Simulation summary

According to WC, ZnPb₂S₂Se (#36) (under biaxial strain of -1% in the (001) plane) has a m_e* of 0.37 m0.
At the r²SCAN+U+rVV10 level, Mo₂WCl₁₂ (#162) shows a m_e* of 2.20 m0.
At the vdW-DF-C09 level, 15R-zinc sulfide (+1.5% uniaxial deformation along [0001], cell otherwise fixed) shows a m_e* of 0.16 m0. When unstrained ZnS (phase not stated) is measured, the electron mass is 0.28 m_e (300 K).
According to r²SCAN+rVV10, C₁₇H₁₆O₄S₂ (#15) has a m_e* of 5.20 m0.
At the r²SCAN+rVV10 level, vanadium pentafluoride (#62) shows a m_e* of 4.90 m0.
According to GGA-PBEsol, Cs2InBiBr6 (Fm-3m) (+2% biaxial strain in the (001) plane, other dimensions held) has a m_e* of 0.14 m0.
According to r2SCAN meta-GGA, YKC₈O₈ (#124) has a m_e* of 1.40 m0.
At the vdW-DF3-opt1 level, Mg₃CdSe₂STe (#8) shows a m_e* of 0.18 m0.
At the r²SCAN+U level, HgV4Cl8 (C2/m) shows a m_e* of 8.10 m0.
According to MS-B86bl, antimony trioxide (#186) (at 12 GPa) has a m_e* of 0.29 m0.
According to r²SCAN+rVV10, AuSb₂Xe₂F₁₂ (#2) has a m_e* of 40.00 m0.
At the r²SCAN+D3(BJ) level, C₁₂H₁₀Cl₂ZnN₂O₄ (#2) shows a m_e* of 2.49 m0.
At the r2SCAN meta-GGA level, MgGeSe2 (P-3m1) shows a m_e* of 0.19 m0.
At the r2SCAN meta-GGA level, MoBi₂O₆ (#121) shows a m_e* of 0.86 m0.
At the r2SCAN meta-GGA level, orthorhombic AgSCN (Pnnm) shows a m_e* of 0.78 m0.
At the HSE06 hybrid DFT level, HgZr₂I₂Br₂ (#12) (remark: doubtful: it relaxed to a cell whose proportions differ from the given one's by over 8%) shows a m_e* of 0.84 m0.
According to r2SCAN meta-GGA, Ti₂CaBaO₆ (#38) (under biaxial strain of -3% in the (010) plane) has a m_e* of 0.84 m0.
At the optB86b-vdW level, TaLaSr₂Se₆ (#148) (remark: doubtful) shows a m_e* of 0.42 m0.
At the vdW-DF-cx level, C₅H₁₀CdN₄O₄S₂ (#19) (remark: doubtful) shows a m_e* of 4.40 m0.
According to r²SCAN+rVV10, PdPb₂CsBr₈ (#2) has a m_e* of 5.00 m0.
At the r2SCAN meta-GGA level, NpScSr₂O₆ (#14) shows a m_e* of 15.00 m0.
At the HSE06 hybrid DFT level, Pb3STeSe (C2/m) (+2.4% biaxial strain in the (100) plane) shows a m_e* of 0.16 m0.
At the r2SCAN meta-GGA level, Na2CaPaS4 (P2/m) shows a m_e* of 3.90 m0.
At the r2SCAN meta-GGA level, copper(II) chromate (#15) shows a m_e* of 5.60 m0.
At the r²SCAN+rVV10 level, K3Sc3PaS8 (R-3m) shows a m_e* of 0.99 m0.
According to r²SCAN+rVV10, La₂BaSe₄ (#63) has a m_e* of 0.63 m0.
According to r2SCAN meta-GGA, Sr2BiNbO6 (Pn-3) has a m_e* of 0.96 m0.
According to r2SCAN meta-GGA, IrAuS₂ (#13) has a m_e* of 0.32 m0.
According to r²SCAN+rVV10, AuBiS₂ (#8) has a m_e* of 0.30 m0.
At the r2SCAN meta-GGA level, GaAl₆P₄As₃ (#160) shows a m_e* of 0.34 m0.
According to r2SCAN meta-GGA, YCaON (#123) has a m_e* of 0.29 m0.
According to r2SCAN meta-GGA, Zn₃MgS₃Te (#38) has a m_e* of 0.21 m0.